According to PBEsol+DMFT, orthorhombic FeTi2Si2 (Immm) (shear strain of +1.5% between the [001] and [010] directions) has a Sommerfeld coefficient of 10.740 mJ/(mol K²). At the PBEsol+DMFT level, monoclinic CoRuP2 (P21/m) (under uniaxial strain of +1% in the [010] direction) shows a Sommerfeld coefficient of 2.732 mJ/(mol K²). At the r²SCAN, harmonic level, behierite (TaBO4) shows an upper-to-lower edge frequency ratio of the lowest phonon band gap (r2SCAN, 1 if no gap) of 1.04, a r2SCAN zero-point vibrational energy of 101.3 meV/atom and a vib. entropy (298 K, r2SCAN) of 70.2 J/(mol K). According to DFT-r2SCAN, tetragonal BaAu6Si2 (P4/mmm) has an energy above the convex hull of 93 meV/atom, a cohesive energy (E_coh) of 3.85 eV/atom, a total DOS at the Fermi energy of 0.24 per eV per atom, a bare electronic specific heat coefficient γ of 5.13 mJ/(mol K²), a theoretical density of 12.86 g/cm^3 and an E_form (SOC) of -0.300 eV/atom.